1. MnRuAl₃ (No. 107): DFT (r2SCAN) unit cell volume (10 atoms) 137.9 Å³, volume per atom 13.79 Å³
2. Ir₂Ga₂Si (No. 60): DFT (r2SCAN) unit cell volume (40 atoms) 596.0 Å³
3. SrMg₂PtSn (No. 42): r2SCAN+SOC unit cell volume (20 atoms) 493.7 Å³, volume per atom 24.68 Å³
4. WFe₂Ni₉ (No. 123): DFT (r2SCAN) unit cell volume 133.6 Å³, number of atoms in the cell 12
5. WTiO₄ (No. 65): PET-OMAD-S (machine-learned potential) unit cell volume 128.9 Å³, number of atoms in the cell 12
6. RaSr₂Cd₆As₆ (No. 162): DFT-PBEsol unit cell volume 391.1 Å³, number of formula units Z 1, volume per atom 26.08 Å³
7. Fr₂Rb₂Se (No. 166): DFT (r2SCAN) unit cell volume (hexagonal axes) 1055 Å³, number of atoms in the cell 15
8. Ba₂ZrTiO₆ (No. 225): DFT-PBEsol unit cell volume 540.6 Å³, number of formula units Z 4
9. Si₃GeSn₂ (No. 119): DFT (LDA) unit cell volume (Z = 2) 292.8 Å³
10. In₂O₆BrCl (No. 160): DFT (r2SCAN) unit cell volume (hexagonal axes) 531.5 Å³, number of formula units Z 3
11. B2 MnNi (Pm-3m): DFT-PBE unit cell volume (Z = 1) 24.89 Å³
12. In₃P₂As (No. 21): GFN1-xTB (tight binding) unit cell volume (Z = 4) 648.5 Å³
13. Pd₆AsS (No. 26): hybrid DFT (HSE06) unit cell volume (Z = 2) 250.9 Å³
14. ordered Cs₀.₅Li₀.₅Br (No. 71): DFT (r2SCAN) unit cell volume 553.2 Å³, number of atoms in the cell 16
15. K₂AuZn (No. 160): r2SCAN+rVV10 unit cell volume (hexagonal axes, Z = 3) 454.6 Å³
16. VZn7 (Fm-3m): DFT (r2SCAN) unit cell volume 445.9 Å³, number of formula units Z 4
17. Rb₂GeClIBr₂ (No. 71): PET-MAD-S 1.6 (machine-learned potential) unit cell volume 530.5 Å³, number of formula units Z 2
18. Ba₃MoS₆ (No. 1): DFT (r2SCAN) unit cell volume (80 atoms) 2298 Å³, volume per atom 28.73 Å³
19. GdHgCd (No. 194): DFT-PBE unit cell volume (6 atoms) 150.5 Å³, volume per atom 25.08 Å³
20. ScNbRuFe (No. 99): DFT-PBEsol unit cell volume (Z = 1) 59.64 Å³, volume per atom 14.91 Å³
21. In3SbS3 (R3c): PET-OMAD-S (machine-learned potential) unit cell volume (hexagonal axes) 1031 Å³, number of atoms in the cell 42, volume per atom 24.54 Å³
22. Ag (Fm-3m): DFT-PBE unit cell volume 71.16 Å³, number of atoms in the cell 4, volume per atom 17.79 Å³
23. Ag₂O (silver oxide) (No. 141): DFT-PBE unit cell volume 190.0 Å³, number of atoms in the cell 12, volume per atom 15.83 Å³
24. Ca₂FeMo₃O₁₂ (No. 88): r2SCAN+U unit cell volume 886.3 Å³, number of atoms in the cell 72
25. Ni (nickel) (No. 225): DFT-PBEsol unit cell volume (4 atoms) 41.46 Å³, volume per atom 10.37 Å³
26. Li₃AlGa₂O₆ (No. 12): MACE-MPA-0 (machine-learned potential) unit cell volume 212.0 Å³, number of formula units Z 2
27. Sr₈In₂Sn (No. 12): DFT (r2SCAN) unit cell volume (22 atoms) 903.5 Å³, volume per atom 41.07 Å³
28. B₂PSb (No. 160): DFT-PBEsol unit cell volume (hexagonal axes) 175.1 Å³, number of formula units Z 3
29. PbLaS₂F (No. 129): optPBE-vdW unit cell volume 247.7 Å³, number of atoms in the cell 10
30. Al₂VTe₄ (No. 164): r2SCAN+rVV10 unit cell volume 209.6 Å³, number of atoms in the cell 7
31. K₆AuBr₅ (No. 12): r2SCAN+rVV10 unit cell volume (24 atoms) 842.6 Å³
32. LiTaO3 (Pnma): r2SCANh unit cell volume (Z = 4) 201.2 Å³